BaTiO₃(100) [P4mm] with a NaF(100) [Fm3̄m] overlayer; r2SCAN+rVV10 with HSE06 band edges; valence offset (film less substrate) -2.30 eV; conduction offset (film less substrate) 3.26 eV